Computed values

LDA run on GeLiRhZr [F-43m, cubic] finished: unit cell volume = 232.3 Å³, number of formula units Z = 4
HSE06 run on Au3Ga4PdY2 [P-4m2, tetragonal] finished: unit cell volume (Z = 1) = 193.5 Å³
r²SCAN run on TaN [P63/mmc] finished: unit cell volume (4 atoms) = 42.96 Å³
r²SCAN run on AlGa3S6 [Cm, monoclinic] finished: unit cell volume = 485.6 Å³, number of formula units Z = 2
rev-vdW-DF2 run on Na2O [P-3m1] finished: unit cell volume = 55.05 Å³, number of formula units Z = 1, volume per atom = 18.35 Å³
PBE run on CaFeN2 [I-42d, tetragonal] finished: unit cell volume = 198.7 Å³, number of formula units Z = 4
r²SCAN+rVV10 run on Cs2MnNbSe4 [Fddd, orthorhombic] finished: unit cell volume (64 atoms) = 2177 Å³
PBEsol run on CoGe4Ni2Ru [Pm, monoclinic] finished: unit cell volume = 107.1 Å³, number of formula units Z = 1, volume per atom = 13.39 Å³
r²SCAN run on LiBiMg7Sn3O16 [P1] finished: unit cell volume = 326.2 Å³, number of formula units Z = 1
HSE06 run on PtTa2 [I4/mmm, tetragonal] finished: unit cell volume (Z = 2) = 101.0 Å³, volume per atom = 16.84 Å³
r²SCAN run on Al4Ca3Pd4 [I-43m, cubic] finished: unit cell volume (Z = 2) = 459.6 Å³
EAM (force field) run on TiCo2 [P63/mmc] finished: unit cell volume (12 atoms) = 157.1 Å³